First-principles data

tetragonal Ba2TiS4 [I4/mmm] by r²SCAN+rVV10 → Ba-site Vzz -2.11 ×10²¹ V/m², electric field gradient asymmetry η at the barium nucleus 0.00, Ba NQCC (absolute value) 12.0 MHz, highest pure quadrupole resonance frequency of barium 6.01 MHz, Ti-site Vzz -0.26 ×10²¹ V/m², electric field gradient asymmetry η at the titanium nucleus 0.00
tetragonal La9In2Sn [P4/mmm] by r²SCAN → In-site Vzz -0.30 ×10²¹ V/m², electric field gradient asymmetry η at the indium nucleus 0.00, In NQCC (absolute value) 5.58 MHz, highest pure quadrupole resonance frequency of indium 0.929 MHz
monoclinic CuMgAs2O7 [P2_1/c] by r²SCAN+U → Cu-site Vzz -19.1 ×10²¹ V/m², electric field gradient asymmetry η at the copper nucleus 0.57, Cu NQCC (absolute value) 102 MHz, highest pure quadrupole resonance frequency of copper 53.5 MHz, Mg-site Vzz 1.12 ×10²¹ V/m², electric field gradient asymmetry η at the magnesium nucleus 0.46
hexagonal CsSb4O6Br [P6/mmm] by r²SCAN+rVV10 → Cs-site Vzz 7.11 ×10²¹ V/m², electric field gradient asymmetry η at the cesium nucleus 0.00, Cs NQCC (absolute value) 0.590 MHz, highest pure quadrupole resonance frequency of cesium 0.126 MHz, Sb-site Vzz -31.4 ×10²¹ V/m², electric field gradient asymmetry η at the antimony nucleus 0.00
In2CrGeSe6 [C2/c] by r²SCAN+rVV10 → In-site Vzz 9.85 ×10²¹ V/m², electric field gradient asymmetry η at the indium nucleus 0.54, In NQCC (absolute value) 184 MHz, highest pure quadrupole resonance frequency of indium 29.9 MHz, Cr-site Vzz 0.96 ×10²¹ V/m², electric field gradient asymmetry η at the chromium nucleus 0.91
tetragonal LaScSn [P4/nmm] by r²SCAN → La-site Vzz 1.70 ×10²¹ V/m², electric field gradient asymmetry η at the lanthanum nucleus 0.00, La NQCC (absolute value) 8.47 MHz, highest pure quadrupole resonance frequency of lanthanum 1.81 MHz, Sc-site Vzz 0.03 ×10²¹ V/m², Sn-site Vzz 1.39 ×10²¹ V/m²
K2SrThSe4 [P2/m] by r²SCAN+rVV10 → Sr-site Vzz 2.75 ×10²¹ V/m², electric field gradient asymmetry η at the strontium nucleus 0.35, Sr NQCC (absolute value) 20.3 MHz, highest pure quadrupole resonance frequency of strontium 3.35 MHz, Th-site Vzz 16.2 ×10²¹ V/m², electric field gradient asymmetry η at the thorium nucleus 1
InAtBr2 [C2/m] by r²SCAN+rVV10 → Br-site Vzz -26.4 ×10²¹ V/m², electric field gradient asymmetry η at the bromine nucleus 0.38, Br NQCC (absolute value) 197 MHz, highest pure quadrupole resonance frequency of bromine 101 MHz
monoclinic LaAc3Cr4O12 [Pm] by r²SCAN+U → La-site Vzz -8.89 ×10²¹ V/m², electric field gradient asymmetry η at the lanthanum nucleus 0.10, La NQCC (absolute value) 44.3 MHz, highest pure quadrupole resonance frequency of lanthanum 9.48 MHz
BiF3 [Pnma] by r²SCAN → Bi-site Vzz -11.1 ×10²¹ V/m², electric field gradient asymmetry η at the bismuth nucleus 0.17, Bi NQCC (absolute value) 113 MHz, highest pure quadrupole resonance frequency of bismuth 18.8 MHz
Y3Au4Al4 [Immm] by r²SCAN → Al-site Vzz 1.33 ×10²¹ V/m², electric field gradient asymmetry η at the aluminum nucleus 0.61, Al NQCC (absolute value) 4.70 MHz, highest pure quadrupole resonance frequency of aluminum 1.33 MHz
CsCr2Cl6 [P-31m] by r²SCAN+U+rVV10 → Cs-site Vzz -8.94 ×10²¹ V/m², electric field gradient asymmetry η at the cesium nucleus 0.19, Cs NQCC (absolute value) 0.742 MHz, highest pure quadrupole resonance frequency of cesium 0.158 MHz, Cr-site Vzz 5.39 ×10²¹ V/m², electric field gradient asymmetry η at the chromium nucleus 0.04